{"formula": "rhombohedral Al₂As₃Ga₂P", "sg": "R3m, no. 160", "case": "in the In₂Al₂PAs₃ lattice", "xc": "HSE06 hybrid DFT", "theoretical bandgap energy [eV]": 1.23}
{"formula": "tetragonal Br₂Pd₂Se", "sg": "I-4m2, no. 119", "xc": "r2SCAN meta-GGA", "theoretical bandgap energy [eV]": 0.63}